First-principles data

## Ag2SbTeSe2 (space group Cmc21)
r²SCAN+rVV10 results
hull distance: 145 meV atom⁻¹
E_coh per atom: 2.87 eV/atom
total density of states (TDOS) at EF: 0.45 per eV per atom
Sommerfeld parameter γ from the bare DOS at EF: 6.36 mJ/(mol K²)
density ρ: 5.79 g/cm3
formation energy E_f calculated with spin–orbit coupling (SOC): -0.029 eV/atom

## La7Ni2Te2 (space group Imm2)
r2SCAN results
hull distance: 59 meV atom⁻¹
E_coh per atom: 4.49 eV/atom
total density of states (TDOS) at EF: 0.84 per eV per atom
Sommerfeld parameter γ from the bare DOS at EF: 21.9 mJ/(mol K²)
density ρ: 6.53 g/cm3
formation energy E_f calculated with spin–orbit coupling (SOC): -0.729 eV/atom

## V4W3Mo4 (space group I4/mmm)
r2SCAN results
hull distance: 18 meV atom⁻¹
E_coh per atom: 6.02 eV/atom
total density of states (TDOS) at EF: 0.56 per eV per atom
Sommerfeld parameter γ from the bare DOS at EF: 14.4 mJ/(mol K²)
density ρ: 11.62 g/cm3
formation energy E_f calculated with spin–orbit coupling (SOC): -0.095 eV/atom

## V2FeCo2 (space group Cmc21)
r2SCAN results
hull distance: 218 meV atom⁻¹
E_coh per atom: 4.66 eV/atom
total density of states (TDOS) at EF: 0.61 per eV per atom
Sommerfeld parameter γ from the bare DOS at EF: 7.25 mJ/(mol K²)
density ρ: 7.73 g/cm3

## Cr3(P2O7)2 (space group P21/c)
r²SCAN+U results
hull distance: 46 meV atom⁻¹
total density of states (TDOS) at EF: 0.18 per eV per atom
Sommerfeld parameter γ from the bare DOS at EF: 8.8 mJ/(mol K²)
density ρ: 3.36 g/cm3

## Y4GeSb2As (space group P2/m)
r²SCAN+rVV10 results
hull distance: 70 meV atom⁻¹
E_coh per atom: 5.10 eV/atom
total density of states (TDOS) at EF: 0.33 per eV per atom
Sommerfeld parameter γ from the bare DOS at EF: 6.32 mJ/(mol K²)
density ρ: 5.73 g/cm3
formation energy E_f calculated with spin–orbit coupling (SOC): -1.346 eV/atom

## Zr2RuPt3Si4 (space group P-4m2)
r2SCAN results
hull distance: 40 meV atom⁻¹
E_coh per atom: 6.32 eV/atom
total density of states (TDOS) at EF: 0.31 per eV per atom
Sommerfeld parameter γ from the bare DOS at EF: 7.4 mJ/(mol K²)
density ρ: 10.19 g/cm3
formation energy E_f calculated with spin–orbit coupling (SOC): -0.980 eV/atom

## Ta5Nb4In2 (space group C2/m)
r2SCAN results
hull distance: 79 meV atom⁻¹
E_coh per atom: 6.37 eV/atom
total density of states (TDOS) at EF: 0.96 per eV per atom
Sommerfeld parameter γ from the bare DOS at EF: 24.8 mJ/(mol K²)
density ρ: 12.22 g/cm3
formation energy E_f calculated with spin–orbit coupling (SOC): 0.019 eV/atom